r2SCAN meta-GGA predicts that Ba₂Pd₃GaSn₄ (P-4m2, No. 115) has a nearest-neighbour Pd–Sn distance of 2.72 Å, a nearest-neighbour Ga–Sn distance of 2.78 Å and a nearest-neighbour Ba–Sn distance of 3.58 Å. r2SCAN meta-GGA predicts that NbV₄Ni₄P₄ (I4/m, No. 87) has a stiffness matrix element C11 of 360 GPa, a stiffness matrix element C12 of 128 GPa, a stiffness matrix element C13 of 145 GPa, a stiffness matrix element C33 of 339 GPa, a stiffness matrix element C44 of 119 GPa and a stiffness matrix element C66 of 107 GPa. r2SCAN meta-GGA gives Mg3Zn2Ga4 (C2/m) a B_0 of 62 GPa. HSE06 with spin–orbit coupling predicts that n-type carriers in Ag₂MgSnTe₄ (I-4, No. 82) has a (PF/τ)_max (300 K, abs(S) ≥ 100 μV/K) of 4.9 ×10¹⁰ W/(m K² s). r2SCAN meta-GGA gives TiPd₆Al₅ (Immm, No. 71) a Re ε_r at 633 nm wavelength of -9.2 and an absorptive part ε_2 of the complex permittivity for 633 nm light of 16. PET-MAD-S 1.6 (machine-learned potential) gives Ag₄AuSn (C2, No. 5) (-3.6% strain along [001], no Poisson relaxation) a minimum optical phonon frequency ω_min at the Γ point (imaginary modes negative) of 65.14 cm⁻¹. HSE06 hybrid DFT predicts that a random alloy of CuAl0.5Sc0.5O2 (P63/mmc) has an E_g to the CB edge at Γ of 3.60 eV. HSE06 with r²SCAN's spin-orbit shift predicts that a bilayer with MoₓW₁₋ₓS₂ (x = 0.5) on top of PtTe₂ has a calculated band gap E_g of the bottom layer of 0.646 eV and a calculated band gap E_g of the top layer of 2.051 eV.